Calculated properties

Within r2SCAN, Sr2YCu2AlO7 (Ima2) (at a temperature of 600 K) is found to have a cubic anharmonicity of the forces at classical thermal amplitudes as a percentage of the harmonic term of 24, a 4ph percentage of the scattering rate of heat-carrying modes of 17 and a percentage contribution of tunneling to thermal conductivity of 42. Within r2SCAN, Na2PtC2 (P-3m1) (at a temperature of 600 K) is found to have a cubic anharmonicity of the forces at classical thermal amplitudes as a percentage of the harmonic term of 24, a 4ph percentage of the scattering rate of heat-carrying modes of 30 and a percentage contribution of tunneling to thermal conductivity of 7. Within r2SCAN+rVV10, AsP3 (Pm) (at a temperature of 300 K) is found to have a cubic anharmonicity of the forces at classical thermal amplitudes as a percentage of the harmonic term of 16, a 4ph percentage of the scattering rate of heat-carrying modes of 6 and a percentage contribution of tunneling to thermal conductivity of 1. Within r2SCAN, Ca8P5Cl (I-4) (at a temperature of 300 K) is found to have a cubic anharmonicity of the forces at classical thermal amplitudes as a percentage of the harmonic term of 16, a 4ph percentage of the scattering rate of heat-carrying modes of 13 and a percentage contribution of tunneling to thermal conductivity of 19. Within r2SCAN, alpha-iron tetraphosphide (P2_1/c) (at a temperature of 300 K) is found to have a cubic anharmonicity of the forces at classical thermal amplitudes as a percentage of the harmonic term of 11, a 4ph percentage of the scattering rate of heat-carrying modes of 3 and a percentage contribution of tunneling to thermal conductivity of 1. Within r2SCAN, MnInCr4Se8 (F-43m) (at 300 K) is found to have a cubic anharmonicity of the forces at classical thermal amplitudes as a percentage of the harmonic term of 19, a 4ph percentage of the scattering rate of heat-carrying modes of 5 and a percentage contribution of tunneling to thermal conductivity of 3. Cs2UO2Se2 (C2/m) (at a temperature of 300 K) was studied in r2SCAN+rVV10, where its cubic anharmonicity of the forces at classical thermal amplitudes as a percentage of the harmonic term equals 18, its 4ph percentage of the scattering rate of heat-carrying modes equals 14 and its percentage contribution of tunneling to thermal conductivity equals 4. Within r2SCAN, La2CuInS5 (Pnma) (at a temperature of 300 K) is found to have a cubic anharmonicity of the forces at classical thermal amplitudes as a percentage of the harmonic term of 19, a 4ph percentage of the scattering rate of heat-carrying modes of 14 and a percentage contribution of tunneling to thermal conductivity of 23. nadorite (PbSbO2Cl) (at a temperature of 300 K) was studied in r2SCAN, where its cubic anharmonicity of the forces at classical thermal amplitudes as a percentage of the harmonic term equals 15, its 4ph percentage of the scattering rate of heat-carrying modes equals 12 and its percentage contribution of tunneling to thermal conductivity equals 14. Within r2SCAN, La3WO6(BO3) (P6_3) (at a temperature of 600 K) is found to have a cubic anharmonicity of the forces at classical thermal amplitudes as a percentage of the harmonic term of 20, a 4ph percentage of the scattering rate of heat-carrying modes of 23 and a percentage contribution of tunneling to thermal conductivity of 59. Within r2SCAN+U, Mg2FeRuO6 (R3) (at a temperature of 600 K) is found to have a cubic anharmonicity of the forces at classical thermal amplitudes as a percentage of the harmonic term of 21, a 4ph percentage of the scattering rate of heat-carrying modes of 8 and a percentage contribution of tunneling to thermal conductivity of 10. mercury pyroantimonate (Fd-3m) (at a temperature of 300 K) was studied in r2SCAN, where its cubic anharmonicity of the forces at classical thermal amplitudes as a percentage of the harmonic term equals 14, its 4ph percentage of the scattering rate of heat-carrying modes equals 8 and its percentage contribution of tunneling to thermal conductivity equals 9. Within r2SCAN, Er3Cu3Sb4 (I-43d) (at a temperature of 600 K) is found to have a cubic anharmonicity of the forces at classical thermal amplitudes as a percentage of the harmonic term of 25, a 4ph percentage of the scattering rate of heat-carrying modes of 9 and a percentage contribution of tunneling to thermal conductivity of 19. columbite-type magnesium metavanadate (at a temperature of 600 K) was studied in r2SCAN, where its cubic anharmonicity of the forces at classical thermal amplitudes as a percentage of the harmonic term equals 21, its 4ph percentage of the scattering rate of heat-carrying modes equals 10 and its percentage contribution of tunneling to thermal conductivity equals 38. chlorspodiosite (Ca2(PO4)Cl) (at a temperature of 300 K) was studied in r2SCAN, where its cubic anharmonicity of the forces at classical thermal amplitudes as a percentage of the harmonic term equals 14, its 4ph percentage of the scattering rate of heat-carrying modes equals 11 and its percentage contribution of tunneling to thermal conductivity equals 17. Ba3TeSe2 (P-3m1) (at a temperature of 300 K) was studied in r2SCAN+rVV10, where its cubic anharmonicity of the forces at classical thermal amplitudes as a percentage of the harmonic term equals 21, its 4ph percentage of the scattering rate of heat-carrying modes equals 15 and its percentage contribution of tunneling to thermal conductivity equals 2.